RuIr8 (I4/mmm) by r2SCAN -> unit cell volume (18 atoms) 254.2 Å³
Y2Hf2Zr3Ti (#42) by PBE -> unit cell volume 775.9 Å³, number of formula units Z 4
CeIn3 (#221) by HSE06 -> volume of the unit cell (Z = 1) 105.6 Å³, volume per atom 26.41 Å³
CaFeOS (#36) by MACE-MPA-0 (machine-learned potential) (remark: doubtful: it relaxed to a cell whose proportions differ from the given one's by over 8%) -> unit-cell volume (16 atoms) 291.5 Å³
Cd2Se3S (#8) by r2SCAN+rVV10 -> unit cell volume 294.0 Å³, number of formula units Z 2
Cs2Cu2TiTe4 (#21) by r2SCAN+rVV10 -> volume of the unit cell (18 atoms) 574.4 Å³, volume per atom 31.91 Å³
BaFe2HfO6 (#155) by PBE (remark: not the ground state) -> volume of the unit cell (hexagonal axes, 30 atoms) 356.6 Å³
perovskite NaMnF3 by r2SCAN+U -> volume of the conventional unit cell (Z = 4) 252.4 Å³, volume per atom 12.62 Å³
L10 VRh by optB88-vdW -> volume of the unit cell (2 atoms) 27.36 Å³, volume per atom 13.68 Å³
Mg6Cu2Pd (P-3m1) by rMS-RPBEl -> volume of the conventional unit cell (9 atoms) 162.0 Å³
Hf2TiMoO8 (Cm) by CHGNet 0.3.0 (machine-learned potential) -> unit-cell volume 335.7 Å³, number of formula units Z 2
MnCo5Ga4 (#123) by r2SCAN (remark: doubtful: the cell isn't fully relaxed) -> unit cell volume 116.5 Å³, number of atoms in the cell 10